First-principles data

Within r²SCAN, Ba3Ag2Ge4 in C2/m is found to have an E_form of -0.5 eV per atom.

Within HSE, C in an interstitial position in non-crystalline hafnium-oxygen (33.3 at.% Hf and 66.7 at.% O) (site-averaged) (remark: this method failed its lab check; a learned potential made the glass) is found to have a (2-/4-) level relative to the valence band maximum of 4.08 eV, a (2-/4-) level's depth below the conduction band minimum of 1.54 eV, a (2+/2-) level relative to the valence band maximum of 3.68 eV, a (2+/2-) level's depth below the conduction band minimum of 1.94 eV, a (2+/4-) level relative to the valence band maximum of 3.81 eV and a (2+/4-) level's depth below the conduction band minimum of 1.81 eV.

Al₃Ge₂Sc₃Zn in P6̄2m was studied in AM05, where its E_form equals -0.6 eV per atom.

monoclinic CaO₅Si₂ was studied in r²SCAN, where its average net Bader charge per Ca atom equals 1.62 e, its average net Bader charge per Si atom equals 3.33 e and its average net Bader charge per O atom equals -1.66 e.

Mn2Rh4Ir3 in C2/m was studied in r²SCAN, where its Mn 3d projected DOS at the Fermi level (states/eV per Mn atom) equals 0.52, its Rh 4d projected DOS at the Fermi level (states/eV per Rh atom) equals 0.97 and its Ir 5d projected DOS at the Fermi level (states/eV per Ir atom) equals 0.97.

Ag₃CuNb₄O₁₂ in P1 was studied in r²SCAN (remark: doubtful), where its hole effective mass (harmonic mean over directions) equals 4.696 m_0.

Li2(BF4)F in I41/amd was studied in r²SCAN shifted to the HSE06 gap, where its optical absorption edge at 1 μm⁻¹ (direct transitions only) equals 10.30 eV, its computed absorption onset energy minus bandgap equals 0.21 eV, its optical absorption edge at 10 μm⁻¹ (direct transitions only) equals 12.68 eV, its direct optical absorption coefficient α at λ = 589 nm equals 0.00 per μm and its ideal solar conversion efficiency of a 0.5 micron thick PV cell without phonon-assisted absorption equals 0.0 %.

An Al atom occupying a Zn lattice site in MgSe₂Zn in I4̄2d (growth conditions most conducive to defect formation) was studied in r²SCAN+rVV10 with HSE06 band edges, where its formation energy E_f of the defect with charge +1 for a Fermi level at the top of the valence band equals -1.89 eV, its formation energy E_f of the defect with charge 0 for a Fermi level at the top of the valence band equals 1.13 eV and its formation energy E_f of the defect with charge -1 for a Fermi level at the top of the valence band equals 4.62 eV.

Within r²SCAN, K2Cr2VS6 in C2/m is found to have a hull distance of 43 meV atom⁻¹, an atomization energy per atom of 4.04 eV per atom and a density of 2.98 g/cm³.

A neutral Ca-on-Mg antisite in AuCa₂Mg in P4/mmm (32-atom simulation cell, with respect to the elemental phases) was studied in HSE (remark: doubtful: it includes the strain energy of another functional's geometry), where its defect formation enthalpy ΔHf equals 0.4 eV.

Sr3Al2TiO9 in P-3m1 was studied in r²SCAN, where its Sr 4d projected DOS at the Fermi level (states/eV per Sr atom) equals 0.036, its Al 3p projected DOS at the Fermi level (states/eV per Al atom) equals 0.008, its Ti 3d projected DOS at the Fermi level (states/eV per Ti atom) equals 0.026 and its O 2p projected DOS at the Fermi level (states/eV per O atom) equals 0.60.

Within SevenNet-l3i5 (machine-learned potential), Pb2Ge3O8 in C2/m is found to have a Voigt–Reuss–Hill shear modulus of 27.36 GPa, an E_VRH of 70.01 GPa, a νH of 0.279, a vL (polycrystal) of 3.630 km/s, a S-wave velocity of the polycrystalline material of 2.008 km/s and an elastic Debye temperature θD of 274.4 K.

Within BEEF-vdW, CdP₂Pb in I4̄2d is found to have a wavenumber of the lowest-lying optical phonon at the Brillouin zone centre (negative if imaginary) of 46.65 cm^-1.

C₄Cd₃MgO₁₂ in R3̄ was studied in r²SCAN shifted to the HSE06 gap, where its optical absorption edge at 1 μm⁻¹ (direct transitions only) equals 6.20 eV, its computed absorption onset energy minus bandgap equals 1.17 eV, its optical absorption edge at 10 μm⁻¹ (direct transitions only) equals 6.77 eV, its direct optical absorption coefficient α at λ = 589 nm equals 0.00 per μm and its ideal solar conversion efficiency of a 0.5 micron thick PV cell without phonon-assisted absorption equals 0.0 %.

A neutral Rh vacancy in LaRh₂Zn₃ in P6/mmm (36-atom simulation cell, with respect to the elemental phases) was studied in r²SCAN+SOC (remark: doubtful: it includes the strain energy of another functional's geometry), where its defect formation enthalpy ΔHf equals 1.4 eV.

Within HSE, Sc3TaN4 in Cmmm is found to have a computed Eg (with SOC) of 0.00 eV.

AsCa₂Cu₂P in P6̄m2 (+0.8% [11̄00] uniaxial strain) was studied in MACE-MPA-0 (machine-learned potential), where its wavenumber of the lowest-lying optical phonon at the Brillouin zone centre (negative if imaginary) equals 83.26 cm^-1.

Al₃Ge₃Sc in R3̄ was studied in r²SCAN, where its volume-specific absorption cross-section σ_abs/V of a small sphere in H₂O (400–700 nm) equals 8.8 μm²/μm³ and its volume-specific absorption cross-section σ_abs/V of a small sphere in H₂O (700–1350 nm) equals 2.8 μm²/μm³.

MgPdSrZn₂ in Imm2 was studied in r²SCAN, where its resistivity × MFP, worst axis equals 17.7 ×10⁻¹⁶ Ω m².

MgCoO2 in P21/m was studied in r²SCAN+U, where its elastic constant C46 equals 11.2 GPa.

Co₂CuF₉ in C2 was studied in r²SCAN+U, where its hull distance equals 23 meV atom⁻¹ and its density equals 3.62 g/cm³.

Within r²SCAN, AgLaMgSn₂ in I4̄m2 is found to have a closest Sn–Sn contact distance of 2.81 angstrom, an Ag–Sn nearest-neighbor distance of 2.83 angstrom, a Mg–Sn nearest-neighbor distance of 2.83 angstrom and a La–Sn nearest-neighbor distance of 3.51 angstrom.

Within HSE06 + SOC, holes in Al₂CaGe₂ in P3̄m1 is found to have a peak thermoelectric power factor per relaxation time at 300 K of 4.8 ×10¹⁰ W/(m K² s), a peak thermoelectric power factor per relaxation time at 600 K of 16 ×10¹⁰ W/(m K² s) and a peak thermoelectric power factor per relaxation time at 900 K of 29 ×10¹⁰ W/(m K² s).

Rb2MnF5 in P4/mmm was studied in r²SCAN+U, where its atomic volume equals 19 Å³/atom.

FeO₆SnSr₂ in P4/mmm was studied in r²SCAN+U, where its imaginary part of the interband dielectric function at 0.5 eV equals 0.93, its imaginary part of the interband dielectric function at 0.75 eV equals 1.1, its imaginary part of the interband dielectric function at 1 eV equals 0.90, its imaginary part of the interband dielectric function at 1.25 eV equals 2.1, its imaginary part of the interband dielectric function at 1.5 eV equals 2.1 and its imaginary part of the interband dielectric function at 2 eV equals 2.9.

Within r²SCAN, H₄Li₄Rh in I4/m (spin-orbit: if heavy) is found to have an ω_log of 42.7 meV and an electron–phonon coupling constant times mean square phonon energy (r2SCAN, including any spin–orbit correction) of 2012 meV².

Within HSE06 + SOC, electrons in the conduction band of Ag₂S₃Si in P2₁/c is found to have a peak thermoelectric power factor per relaxation time at 300 K of 2.1 ×10¹⁰ W/(m K² s), a peak thermoelectric power factor per relaxation time at 600 K of 5.7 ×10¹⁰ W/(m K² s) and a peak thermoelectric power factor per relaxation time at 900 K of 11 ×10¹⁰ W/(m K² s).

InLiMg₂O₅Zn in Cm (ion: Mn2+, site: Mg) was studied in r²SCAN+U, scaled to measurement, where its Mn²⁺ luminescence energy from r2SCAN+U equals 1.73 eV.

Within r²SCAN+U, Ba₂K₂NpO₆ in C2/m is found to have a magnetic polarization J of 0.050 T.

CdMg₃O₄ in Pmmm (300 K) was studied in r²SCAN, where its median heat-carrier MFP equals 24 nm, its median vg (heat carriers) equals 4.0 km/s and its median relaxation time of heat-carrying phonons equals 6.2 ps.

Within r²SCAN, the (001) face of Cu₂₇Pb₂Sb₄Sn₂₄ in C2/m is found to have a hydrogen adsorption energy calculated with the r²SCAN functional of 0.19 eV.

La3AuN in Ima2 was studied in r²SCAN+rVV10, where its atomic volume equals 25 Å³/atom.